formula & space group & method & result \\
\hline
Fe$_6$Co & R$\bar{3}$, rhombohedral & DFT (r2SCAN) & 3d orbital population per Fe atom (occupied states) 6.8; Fe 3d-band center vs. E$_F$ (occupied states) -2.37 eV; 3d orbital population per Co atom (occupied states) 7.7; Co 3d-band center vs. E$_F$ (occupied states) -2.68 eV \\
Ba$_2$CuO$_2$Se & P4/mmm, tetragonal & DFT (r2SCAN) & 5p orbital population per Ba atom (occupied states) 5.9; Ba 5p-band center vs. E$_F$ (occupied states) -11.74 eV; 3d orbital population per Cu atom (occupied states) 9.3; Cu 3d-band center vs. E$_F$ (occupied states) -2.82 eV; 2p orbital population per O atom (occupied states) 5.2; O 2p-band center vs. E$_F$ (occupied states) -2.68 eV \\
CaPd$_4$AuSn$_2$ & R$\bar{3}$m, rhombohedral & DFT (r2SCAN) & 5p orbital population per Sn atom (occupied states) 2.9; Sn 5p-band center vs. E$_F$ (occupied states) -3.43 eV \\
Sr2In & Cmcm & DFT (r2SCAN) & 5s orbital population per In atom (occupied states) 1.7; In 5s-band center vs. E$_F$ (occupied states) -5.10 eV; 5p orbital population per In atom (occupied states) 2.9; In 5p-band center vs. E$_F$ (occupied states) -1.13 eV \\
CsCeZnS3 & Cmcm & r²SCAN+rVV10 & 5p orbital population per Cs atom (occupied states) 6.0; centroid of the occupied Cs 5p PDOS (E$_{VBM}$ = 0) -9.30 eV; 5d orbital population per Ce atom (occupied states) 1.8; 4f orbital population per Ce atom (occupied states) 1.3; centroid of the occupied Ce 4f PDOS (E$_{VBM}$ = 0) -0.35 eV; 3d orbital population per Zn atom (occupied states) 10 \\
Ir$_5$AuZn$_6$ & Immm, orthorhombic & DFT (r2SCAN) & 5d orbital population per Ir atom (occupied states) 8.5; Ir 5d-band center vs. E$_F$ (occupied states) -2.27 eV; 5d orbital population per Au atom (occupied states) 9.7; Au 5d-band center vs. E$_F$ (occupied states) -5.18 eV; 3d orbital population per Zn atom (occupied states) 10; Zn 3d-band center vs. E$_F$ (occupied states) -6.94 eV \\
InGaTeO$_6$ & P$\bar{3}$1c, trigonal & DFT (r2SCAN) & 4p orbital population per Ga atom (occupied states) 0.7; centroid of the occupied Ga 4p PDOS (E$_{VBM}$ = 0) -3.51 eV; 5s orbital population per Te atom (occupied states) 0.7; centroid of the occupied Te 5s PDOS (E$_{VBM}$ = 0) -9.12 eV; 5p orbital population per Te atom (occupied states) 1.2; centroid of the occupied Te 5p PDOS (E$_{VBM}$ = 0) -5.02 eV \\
Sc$_2$CrVO$_6$ & R3, rhombohedral & r²SCAN+U & 3d orbital population per Sc atom (occupied states) 1.2; centroid of the occupied Sc 3d PDOS (E$_{VBM}$ = 0) -4.39 eV; 3d orbital population per Cr atom (occupied states) 4.1; centroid of the occupied Cr 3d PDOS (E$_{VBM}$ = 0) -2.91 eV; 3d orbital population per V atom (occupied states) 3.1; centroid of the occupied V 3d PDOS (E$_{VBM}$ = 0) -2.23 eV \\